Computed values

Task: estimate the PET-OMAD-S (machine-learned potential) result for AlGaAgCuTe4 (C2).
Answer: cell volume 455.8 Å³, number of formula units Z 2 and volume per atom 28.49 Å³

Q: What does DFT (r2SCAN) give for Cu4ICl3 (P-43m)?
A: The cell volume is 169.1 Å³ and the number of atoms in the cell is 8.